Task: estimate the r²SCAN+U+rVV10 result for KCaVCl6 (P-31c).
Answer: energy above hull 22 meV/atom and density 2.26 g/cm³